Computed values

## tetragonal BaMgGe in P4/nmm, tetragonal
r2SCAN results
specific heat (300 K): 0.312 J g⁻¹ K⁻¹
molar electronic heat capacity Ce: 0.3 J/(mol K)

## cubic CoIr₃ in Pm3̄m, cubic
PBEsol+DMFT results
electronic specific-heat coefficient γ: 18.232 mJ/(mol K²)

## cubic In₃₁AlN₃₂ in Pm3̄m, cubic
r2SCAN, harmonic results
ratio of upper to lower edge energy of the lowest-energy phonon gap with the r2SCAN meta-GGA (taken as 1 if gapless): 1
r2SCAN zero-point vibrational energy: 52.8 meV atom⁻¹
phonon entropy at 298 K calculated with r2SCAN: 1491 J/(mol K)

## monoclinic ZnScMo₃O₈ in Cc, monoclinic
r2SCAN+U results
heat capacity at constant volume (50 K): 31 J/(mol K)
heat capacity at constant volume (100 K): 92 J/(mol K)
heat capacity at constant volume (200 K): 192 J/(mol K)
heat capacity at constant volume (298 K): 247 J/(mol K)
heat capacity at constant volume (600 K): 302 J/(mol K)
heat capacity at constant volume (1000 K): 316 J/(mol K)